r2SCAN with HSE06 band edges run on rhombohedral Al1 As1 Se1 Zn1 (R3m), substitutional carbon on the arsenic site (C_As), growth conditions giving the lowest defect formation energy finished: formation energy with Fermi level in mid gap = 1.31 eV
r2SCAN+rVV10 with HSE06 band edges run on Cd5TeS4 (I-4m2), F on S's site, site 4f at 0 0.5 0.05, in the growth that favours it most (remark: further charges may be stable) finished: formation energy with Fermi level in mid gap = 0.86 eV